Simulation summary

Q: What does G0W0 from r2SCAN give for ternary skutterudite Ge<sub>3</sub>Ir<sub>2</sub>Se<sub>3</sub> (R-3)?
A: The electrons' onset of fast impact ionisation by G0W0 is 4.34 eV, the calculated band gap by G0W0, as the ionisation rates use it is 1.47 eV, the holes' onset of fast impact ionisation by G0W0 is 4.7 eV and the lifetime of electrons 15 eV above the conduction bottom by G0W0 is 0.61 fs.